DFT results

| Formula | Space group | Theory | S_vib(50 K) [J/(mol K)] | S_vib(100 K) [J/(mol K)] | S_vib(200 K) [J/(mol K)] | S_vib(298 K) [J/(mol K)] | S_vib(600 K) [J/(mol K)] | S_vib(1000 K) [J/(mol K)] |
|---|---|---|---|---|---|---|---|---|
| laurionite-type barium hydroxide iodide (Ba(OH)I) | - | r2SCAN+rVV10 | 27.2 | 58.8 | 103.6 | 134.8 | 194.8 | 240.8 |
| Rb3Li2GaMo4O16 | I-42d | DFT-r2SCAN | 109 | 255 | 494 | 673 | 1056 | 1368 |